compound, space group, case, method, remark, result
rhombohedral ZnAl4P4S, "R3m, No. 160", -, DFT-HSE06, -, calculated smallest direct gap 3.174 eV; hole mass (harmonic mean over directions) 0.446 m_e
triclinic In3AsSe6, "P-1, No. 2", "Se vacancy, Wyck. 2i, x/a = 0.26, y/b = 0.95, z/c = 0.09", r2SCAN+rVV10 with HSE06 band edges, further charges may be stable, transition level above valence band (+2/0) 0.81 eV; transition level below conduction band (+2/0) 0.60 eV
tetragonal Mn2Ir, "I41/amd, No. 141", (1 1 4) face, DFT-r2SCAN, -, work function 4.48 eV
NaAgHgGeSSe3, P1, +2% biaxial strain in the (010) plane, PET-OMat-S (machine-learned potential), without LO-TO splitting, top optical phonon 334 cm-1
triclinic LiC5H3O4N2·H2O, "P1, No. 1", -, DFT-r2SCAN, signs depend on the cell's orientation, second-harmonic coefficient (d16) 0.33 pm/V; second-harmonic coefficient (d12) -0.06 pm/V; second-harmonic coefficient (d32) 0.02 pm/V; second-harmonic coefficient (d14) -0.01 pm/V
V2GaC, P63/mmc, "(10-11) surface, ending in half a plane of C over Ga", DFT-r2SCAN, -, surface energy 2.42 J/m2
orthorhombic VW3Mo8, "Immm, No. 71", -, DFT-r2SCAN, -, plasma frequency 7.25 eV; rms Fermi velocity 8.12 ×10⁵ m/s; resistivity times mean free path 8.00 ×10⁻¹⁶ Ω m²; lowest plasma frequency 7.21 eV; highest plasma frequency 7.31 eV; resistivity times mean free path along best axis 7.73 ×10⁻¹⁶ Ω m²
orthorhombic AgSbSCl2, "Cmcm, No. 63", -, r2SCAN+rVV10, -, quadrupole coupling size (Cl) 16.8 MHz; highest NQR line (Cl) 8.74 MHz
tetragonal BaCu2O2, "I41/amd, No. 141", -, "strained cells' levels (r2SCAN, without spin-orbit coupling)", -, holes' deformation potential 1.4 eV
orthorhombic Ta3WS8, "Imm2, No. 44", -, r2SCAN+rVV10, -, energy of formation -1.13 eV/atom
ZnTa2O6, Pbcn, self-trapped hole, DFT-r2SCAN, -, trapping energy 0.67 eV; level above valence band 1.98 eV; distortion energy 1.31 eV; hopping barrier 0.22 eV
pyrite-type PdN2, -, -, DFT-r2SCAN, -, bulk modulus 67 GPa